Formula  Space group  Method  States at the Fermi level [per eV per atom]
MoOF2  Immm  r2SCAN+U+rVV10  0.10
Rh6Zn2B  Fm-3m  DFT-r2SCAN  0.73
Zr2CuAs  Amm2  DFT-r2SCAN  0.55
Rh3Zn2In2  C2/m  DFT-r2SCAN  0.42